Simulation summary

r2SCAN run on La₃Sn₂ [P4/mbm, no. 127] finished: density = 6.44 g/cm³
PBEsol run on YGG (Y₃Ga₅O₁₂) finished: density = 5.82 g/cm³, energy above competing phases = -42 meV/atom [measured: density 5.79 g/cm³ (single crystal)]
r2SCAN run on SrCaO(O₂) [P4/nmm, no. 129] finished: density = 4.16 g/cm³, energy above competing phases = 49 meV/atom, cohesive energy = 4.98 eV/atom
r2SCAN run on Hf₃Be₄C₅ [R3̄m, no. 166] finished: density = 8.97 g/cm³, energy above competing phases = 50 meV/atom, cohesive energy = 6.67 eV/atom, states at Fermi level = 0.08 per eV per atom
r2SCAN run on Sc₆Zn₇ [R3̄m, no. 166] finished: density = 5.128 g/cm³, mean distance to the nearest neighbour = 2.792 Å, lattice constant a = 5.312 Å, lattice constant c = 28.92 Å, mean distance from the Sc site to its first shell of neighbours = 3.148 Å
r2SCAN run on Na₂BaF₄ [Pnma, no. 62], NSP calculation finished: density = 4.08 g/cm³, cohesive energy = 4.50 eV/atom
r2SCAN run on Sc₆TiNb₅O₂₄ [P1̄, no. 2] finished: density = 4.63 g/cm³, energy above competing phases = 37 meV/atom, cohesive energy = 6.90 eV/atom
a learned potential run on a-As₅₁Se₄₄Ge₅ finished: density = 4.264 g/cm³, number density = 33.528 atoms/nm³, mean coordination = 2.624
r2SCAN run on Ho₄PtGa₁₂ [Im3̄m, no. 229] finished: density = 9.07 g/cm³, energy above competing phases = -13 meV/atom, states at Fermi level = 0.18 per eV per atom
r2SCAN run on NbMoRh2Pt2Zn2 [C222] finished: density = 12.99 g/cm³, mean distance to the nearest neighbour = 2.722 Å, lattice constant a = 5.559 Å, lattice constant b = 7.584 Å, lattice constant c = 5.553 Å, mean distance from the Mo site to its 12 nearest neighbours = 2.739 Å
r2SCAN run on Pt2Si3 [Pnma] finished: density = 9.83 g/cm³, energy above competing phases = 14 meV/atom, cohesive energy = 5.61 eV/atom, states at Fermi level = 0.19 per eV per atom
r2SCAN run on BiTiNbO₆ [Pna2₁, no. 33] finished: density = 6.67 g/cm³, energy above competing phases = 12 meV/atom, cohesive energy = 6.02 eV/atom
r²SCAN+rVV10 run on a-ZrO₂-Al₂O₃-TiO₂ (molar ratio 76.2:10.5:13.3) (remark: a learned potential made the glass) finished: density = 5.021 g/cm³, Young's modulus = 145.836 GPa, mean coordination of the cations = 6.107, mean bond length = 2.066 Å, formation energy = -3.543 eV/atom
r²SCAN+D3(BJ) run on TiSn3Se8 [P2/m] finished: density = 5.671 g/cm³, mean distance to the nearest neighbour = 2.654 Å, lattice constant a = 6.586 Å, lattice constant b = 3.762 Å, lattice constant c = 12.24 Å, β of the conventional cell = 90.57 °
r2SCAN run on MnNiSi₂ [P2₁/m, no. 11] finished: density = 5.66 g/cm³, energy above competing phases = 102 meV/atom, cohesive energy = 4.62 eV/atom, states at Fermi level = 0.32 per eV per atom
r2SCAN run on ScCd₂ [Cmcm, no. 63] finished: density = 6.92 g/cm³, energy above competing phases = 142 meV/atom, cohesive energy = 2.19 eV/atom, states at Fermi level = 0.35 per eV per atom